trigonal Mg-Pt-Cu compound Mg$_3$PtCu$_2$ (space group P$\bar{3}$m1)
functional: r2SCAN
elastic modulus c$_{11}$: 170 GPa
elastic modulus c$_{12}$: 65.3 GPa
elastic modulus c$_{13}$: 45.6 GPa
elastic modulus c$_{33}$: 189 GPa
elastic modulus c$_{44}$: 32.9 GPa
elastic modulus c$_{14}$: -28.6 GPa